CdHf2N2Sc (space group P6_3/mmc) by LDA -> magnetic moment 0.00 μB per formula unit
GaH2TcTh (space group P6_3/mmc) by r²SCAN -> magnetic moment per formula unit 0.00 μB
KNaPdTe2 (space group Imm2) by r²SCAN -> total magnetic moment 0.00 μB per formula unit
AsBi3Se3Te3 (space group P3m1) by r²SCAN+D4 -> magnetic moment 0.00 μB per formula unit